Computed values

Calculations on InAl₄PAs₄ [R3m] with OFR2 yield a cell volume (hexagonal axes, 30 atoms) of 696.8 Å³.
Calculations on NbReSi [P6̄2m] with DFT-PBE yield a cell volume (9 atoms) of 135.4 Å³.
With PBE+U, we obtain for Ca2InVO5 [Ima2] a cell volume of 489.2 Å³ and a number of formula units Z of 4.
Calculations on marcasite-type RuAs₂ with DFT-PBE yield a cell volume of 103.9 Å³, a number of atoms in the cell of 6 and a volume per atom of 17.32 Å³.
With DFT-r2SCAN, we obtain for MgHg₃Se₄ [C2/m] a cell volume of 393.0 Å³, a number of formula units Z of 2 and a volume per atom of 24.56 Å³.
Calculations on Cu2HgTiSeTe3 [Cm] with DFT-r2SCAN yield a cell volume of 439.9 Å³ and a number of formula units Z of 2.
Calculations on Au₃Cu [P6₃/mmc] with DFT-PBEsol yield a cell volume of 125.6 Å³, a number of atoms in the cell of 8 and a volume per atom of 15.70 Å³.
With DFT-r2SCAN, we obtain for AgPO₃ [R3̄] a cell volume (hexagonal axes) of 315.8 Å³, a number of atoms in the cell of 30 and a volume per atom of 10.53 Å³.
With r2SCAN+rVV10, we obtain for PbZr3O2 [C2/m] a cell volume of 403.2 Å³ and a number of formula units Z of 4.
Calculations on In3GaAl2N6 [P1] with DFT-r2SCAN yield a cell volume of 311.2 Å³ and a number of formula units Z of 2.
Calculations on PrTiFe₁₁ [Imm2] with DFT-PBE yield a cell volume (Z = 2) of 346.3 Å³ and a volume per atom of 13.32 Å³.
Calculations on AlGeTe2 [R-3m] with MACE-MPA-0 (machine-learned potential) yield a cell volume (hexagonal axes, 12 atoms) of 312.3 Å³.
With r2SCAN+U, we obtain for CoTiO₃ [R3c] a cell volume (hexagonal axes, 30 atoms) of 309.0 Å³.
Calculations on nitratine (NaNO3) [R-3c] with SCAN yield a cell volume (hexagonal axes, 30 atoms) of 353.9 Å³.
Calculations on Co2FeNi [Pmm2] with MEAM (force field) yield a cell volume of 45.03 Å³, a number of formula units Z of 1 and a volume per atom of 11.26 Å³.
With revPBE, we obtain for paraelectric LiNbO₃ [R3̄c] a cell volume (hexagonal axes) of 334.6 Å³ and a number of atoms in the cell of 30.
With PET-MAD-S 1.6 (machine-learned potential), we obtain for K₂PdBr₃Cl [Amm2] a cell volume of 457.3 Å³ and a number of formula units Z of 2.
With DFT-PBE, we obtain for PtAg₃CuAl₃ [P4mm] a cell volume (Z = 1) of 127.0 Å³.
With r2SCAN+rVV10, we obtain for Na3TaS4 [P-43m] a cell volume of 320.2 Å³ and a number of atoms in the cell of 8.
With DFT-r2SCAN, we obtain for GaAl₃PN₂As [Pm] a cell volume (8 atoms) of 122.9 Å³.
Calculations on AgAlSnSe4 [I-4] with r2SCAN+rVV10 yield a cell volume (Z = 2) of 373.8 Å³ and a volume per atom of 26.70 Å³.
With DFT-PBE, we obtain for TaSiGe₂ [R3m] a cell volume (hexagonal axes) of 281.3 Å³ and a number of formula units Z of 3.
Calculations on CoP₃ skutterudite with PBEsol, at 300 K with vibrations, on the crystal relaxed again in that yield a cell volume (Z = 8) of 449.6 Å³.
With MACE-MPA-0 (machine-learned potential), we obtain for MnHg₂Ga₂ [Fmmm] (remark: not the ground state) a cell volume (20 atoms) of 434.2 Å³.